Simulation summary

According to r2SCAN, copper(II) oxide [P4<sub>2</sub>/mmc] (at T = 600 K) has a frequency below which heat is carried (50%) of 89 cm-1 and a frequency below which heat is carried (90%) of 210 cm-1.
According to r2SCAN, double perovskite tricalcium tungstate (at T = 300 K) has a frequency below which heat is carried (50%) of 57 cm-1 and a frequency below which heat is carried (90%) of 259 cm-1.